Computed values

CHf2N (R3m)
functional: BLYP
unit-cell volume (hexagonal axes, Z = 3): 189.4 Å³

Ba19Se21 (P-1)
functional: r2SCAN+rVV10
cell volume V (40 atoms): 1433 Å³

Ag4Sc5Sn (P4/mmm)
functional: r2SCAN
volume of the unit cell: 204.8 Å³
number of formula units Z: 1
volume per atom: 20.48 Å³

dipotassium triselenide (K2Se3) (Cmc2_1)
functional: r2SCAN+rVV10
volume of the unit cell: 597.2 Å³
number of formula units Z: 4

AgInSe3Zr (P2_1/m)
functional: r2SCAN
cell volume V (Z = 2): 307.5 Å³

CsSbSn (P3m1)
functional: LDA
volume of the unit cell (Z = 1): 115.4 Å³

B2 CrFe
functional: MEAM (force field)
unit cell volume: 23.70 Å³
number of atoms in the cell: 2
volume per atom: 11.85 Å³

L12 Ir3Ta (Pm-3m)
functional: PW91
cell volume (Z = 1): 60.40 Å³

IK3S (R3)
functional: PBE+D3(BJ)
unit cell volume (hexagonal axes): 617.8 Å³
number of atoms in the cell: 15
volume per atom: 41.19 Å³

tricalcium tungstate (Ca3WO6) (Fm-3m)
functional: PET-MAD-S 1.6 (machine-learned potential)
cell volume (Z = 4): 543.9 Å³
volume per atom: 13.60 Å³

MoCo3 (Pmmn)
functional: PET-OMat-S (machine-learned potential)
volume of the unit cell (Z = 2): 92.39 Å³
volume per atom: 11.55 Å³

AsKO4Tl2 (I-42m)
functional: r2SCAN
conventional cell volume (16 atoms): 313.3 Å³
volume per atom: 19.58 Å³

Ba2Lu2O5 (P4/mmm)
functional: PBEsol
cell volume: 151.3 Å³
number of formula units Z: 1

CoGe2Hf2Pt (P3m1)
functional: HISS+SOC
volume of the conventional unit cell (6 atoms): 97.29 Å³
volume per atom: 16.21 Å³

Al2CNTi4 (P-3m1)
functional: PBEsol
volume of the conventional unit cell (Z = 1): 106.0 Å³
volume per atom: 13.26 Å³

C5Nb3W3 (Cm)
functional: PBE
cell volume: 258.3 Å³
number of formula units Z: 2

AlB8Ta3 (P6/mmm)
functional: r2SCAN
unit cell volume: 107.0 Å³
number of atoms in the cell: 12

BiMg3Y4 (R-3m)
functional: PBEsol
cell volume (hexagonal axes): 636.3 Å³
number of formula units Z: 3

Ba4Cu8Te3Se5 (Pm)
functional: PBEsol
volume of the unit cell: 446.7 Å³
number of atoms in the cell: 20

hcp Al (P63/mmc)
functional: PBE
volume of the unit cell (2 atoms): 33.24 Å³
volume per atom: 16.62 Å³

Cu2TiW5 (P-4m2)
functional: PBEsol
volume of the conventional unit cell (8 atoms): 117.2 Å³

CsPd2Sb2 (C2/m)
functional: r2SCAN
volume of the unit cell (Z = 2): 307.0 Å³

millerite (nickel sulphide) (R3m)
functional: r2SCAN-L
unit cell volume (hexagonal axes): 249.7 Å³
number of formula units Z: 9

Bi2O6ScTi (I4/m)
functional: MACE-MPA-0 (machine-learned potential)
conventional cell volume (20 atoms): 256.1 Å³
volume per atom: 12.80 Å³

Ga2La5Rh (Pbam)
functional: r2SCAN
cell volume V: 473.9 Å³
number of formula units Z: 2

Be4SeTe3 (I-42m)
functional: r2SCAN+rVV10
unit-cell volume: 335.8 Å³
number of formula units Z: 2

α-diiron trioxide
functional: RPBE
cell volume V (hexagonal axes, 30 atoms): 312.3 Å³

Mg4SeSTe2 (Pm)
functional: PET-MAD-S 1.6 (machine-learned potential)
volume of the conventional unit cell: 230.0 Å³
number of atoms in the cell: 8

Ti3InN (Pm-3m)
functional: r2SCAN+D3(BJ)-ATM+SOC
cell volume (5 atoms): 72.35 Å³

AgBr6MnRu (P312)
functional: r2SCAN+U+rVV10
volume of the conventional unit cell: 232.9 Å³
number of atoms in the cell: 9

Al2AsIn2Sb3 (Pmm2)
functional: PBE
unit cell volume: 250.9 Å³
number of atoms in the cell: 8

AlFeSc (Imma)
functional: r2SCAN
unit cell volume (12 atoms): 194.4 Å³